LiCuZnTe2 (P-4m2) | HSEsol | unit cell volume: 114.5 Å³ | number of formula units Z: 1
La2Ge (P-62m) | r2SCAN meta-GGA | cell volume (Z = 3): 277.2 Å³
Ag$_2$Zn$_3$Ga$_3$ (R32, no. 155) | SG4 | unit cell volume (hexagonal axes, 24 atoms): 378.6 Å³
NaAgCdS$_2$ (P3m1, no. 156) | r²SCAN+rVV10 | volume of the conventional unit cell (5 atoms): 106.2 Å³